When monoclinic GeSi₂O₆ (space group P2₁/c) is calculated with r2SCAN, the magnetic moment is 0.00 μB per atom.

We ran r2SCAN on trigonal Bi(IO₃)₂Cl (space group P3) and found that its magnetic moment is 0.00 μB per atom.